First-principles data

Compound, Symmetry, System, Theory, M_tot per cell [Bohr magnetons], Largest single-site spin moment (m_max) [Bohr magnetons]
H₆NC₂OCl, P2₁/m, "silicon replacing nitrogen, 1 in 4", LMBJ, 1, 0.414
Ba4SrTe5, R-3m, "As substituting for Te (site 2 of 3), 1 in 20", WC, 0.999, 0.556